Formula  Space group  Case  Functional  Remark  Result
La$_2$O$_2$Te  I4/mmm, no. 139  Mg substituting for La (Mg$_{\mathrm{La}}$)  hybrid DFT (HSE06)  -  transition level ε(0/-1) measured from the VBM 0.02 eV; transition level ε(0/-1) measured down from the CBM 2.76 eV
SiN$_{1.333}$ glass  -  Cr substituting for Si (Cr$_{\mathrm{Si}}$), mean over sites  hybrid DFT (HSE06)  this method failed its lab check in oxides; a learned potential made the glass  transition level ε(0/-1) measured from the VBM 1.76 eV; transition level ε(0/-1) measured down from the CBM 2.45 eV; transition level ε(-1/-2) measured from the VBM 3.29 eV; transition level ε(-1/-2) measured down from the CBM 0.92 eV